Computed values

HfY2Ca2Si3O13(010) (#2) by r2SCAN+rVV10 -> surface semi-local DFT ionization potential (IP) 6.36 eV, surface semi-local DFT electron affinity (EA) 0.67 eV
MoWO6(001) (#14) by r2SCAN+rVV10 -> surface semi-local DFT ionization potential (IP) 8.44 eV, surface semi-local DFT electron affinity (EA) 6.27 eV
hexagonal perovskite Nb4Ba5O15(0001), atoms: as cut by r2SCAN+rVV10 -> surface semi-local DFT ionization potential (IP) 4.16 eV, surface semi-local DFT electron affinity (EA) 0.97 eV
Bi2PbSr2Si3O12(1-10) (#2), against: InP by r2SCAN (remark: a learned potential puts a cut that couldn't be used 0.16 J/m² lower) -> surface semi-local DFT ionization potential (IP) 5.27 eV, surface semi-local DFT electron affinity (EA) 2.16 eV
ZnK4As2(0001) (#166) by r2SCAN+rVV10 -> surface semi-local DFT ionization potential (IP) 2.63 eV, surface semi-local DFT electron affinity (EA) 1.52 eV
Ti3B4O12(0001) (#148) by r2SCAN+rVV10 -> surface semi-local DFT ionization potential (IP) 8.23 eV, surface semi-local DFT electron affinity (EA) 5.63 eV
PbO2(0001) (#164) by r2SCAN+rVV10 -> surface semi-local DFT ionization potential (IP) 8.16 eV, surface semi-local DFT electron affinity (EA) 7.65 eV
Be6HgH12 (R-3), (21-31) surface, against: Si by r2SCAN+rVV10 -> surface semi-local DFT ionization potential (IP) 6.32 eV, surface semi-local DFT electron affinity (EA) 2.24 eV
GaTi2VO8 (Cmce), (001) surface by r2SCAN+rVV10 -> surface semi-local DFT ionization potential (IP) 7.61 eV, surface semi-local DFT electron affinity (EA) 6.24 eV